Calculated properties

## KMn2FeO6 (P-31m), temperature: 300
Boltzmann equation in r2SCAN+U results
mean relative phonon linewidth at 300 K (r2SCAN+U): 2.0 %
relative contribution of phonon coherences to the lattice thermal conductivity at 300 K (BTE, r2SCAN+U): 4.02 %